Calculated properties

YScO₃ (yttrium scandate) (space group R-3)
functional: r²SCAN
E_above_hull: 61 meV per atom
cohesive energy per atom: 7.14 eV per atom
volumetric mass density: 4.63 g/cm^3
experiment: YScO3 (perovskite, Pnma): density 4.931 g/cm³ (from unit-cell volume)

C₁₆H₁₈N₄O₂ (space group P-1)
functional: r²SCAN+rVV10
E_above_hull: 162 meV per atom
cohesive energy per atom: 4.92 eV per atom
volumetric mass density: 1.47 g/cm^3